Simulation summary

* In4SnS8 (space group R3m): evGW0 from r²SCAN evGW0 direct band gap 1.83 eV; vs measured: In4SnS8 (Fd-3m): band gap = 2.0 eV (approximate)
* Ga2SnTe (space group I-42d): evGW0 from r²SCAN evGW0 direct band gap 0.59 eV
* ScBr2Cl (space group Immm): evGW0 from r²SCAN evGW0 direct band gap 5.61 eV
* AlSiCN (space group Pmn21): evGW0 from r²SCAN evGW0 direct band gap 5.44 eV
* Ag2MgSiSeS3 (space group Cm): evGW0 from r²SCAN evGW0 direct band gap 2.92 eV